Computed values

HSE06 with spin–orbit coupling predicts that In0.4375Al0.5625As/In0.5Ga0.5As on InP(001) has a conduction band discontinuity ΔE_c (positive if higher in the second layer) of -0.584 eV, a valence band discontinuity ΔE_v (positive if higher in the first layer) of -0.292 eV, a calculated band gap of the first layer of 1.528 eV and a calculated band gap of the second layer of 0.652 eV.